First-principles data

When AgZn2GaTe4 [I-42m] is calculated with SevenNet-0 (machine-learned potential), the volume is 30.6 Å³ per atom.